DFT results

Hf3NbC2N2 (space group R-3m)
functional: DFT-r2SCAN
net magnetisation per formula unit: 0.00 μ_B

V2(BO3)(CO3) (space group P2/c)
functional: DFT-r2SCAN
net magnetisation per formula unit: 5.0 μ_B

RbNaCoMnSe3 (space group C2/m)
functional: DFT-r2SCAN
net magnetisation per formula unit: 0.00 μ_B

SrCaMoO5 (space group P21/c)
functional: DFT-r2SCAN
net magnetisation per formula unit: 0.00 μ_B

Mo2NiPt (space group Pmma)
functional: DFT-r2SCAN
net magnetisation per formula unit: 0.00 μ_B

ScMn6P4 (space group P-6m2)
functional: DFT-r2SCAN
net magnetisation per formula unit: 0.00 μ_B

diiridium trisulfide (space group R-3c)
functional: DFT-r2SCAN
net magnetisation per formula unit: 0.00 μ_B

Zn3AlAsS3 (space group R3m)
functional: DFT-r2SCAN
net magnetisation per formula unit: 0.00 μ_B

Hg2(S3)(SO4) (space group P21/m)
functional: r2SCAN+rVV10
net magnetisation per formula unit: 0.00 μ_B

Sc2CuAl (space group Fm-3m)
functional: DFT-r2SCAN
net magnetisation per formula unit: 0.00 μ_B

VAl (space group Cmmm)
functional: DFT-r2SCAN
net magnetisation per formula unit: 0.00 μ_B

YPtGe (space group Pmmn)
functional: DFT-r2SCAN
net magnetisation per formula unit: 0.00 μ_B